Computed values

According to r²SCAN+rVV10 with HSE06 band edges, substitutional bromine on the selenium site (Br_Se) in K₄GeSe₄ (P-43n, no. 218) (24i site at (0.1, 0.35, 0.61)) has an ε(0/+1) − Ev of 1.62 eV, an Ec − ε(0/+1) of 1.61 eV, an ε(-1/0) − Ev of 2.23 eV and an Ec − ε(-1/0) of 1.00 eV.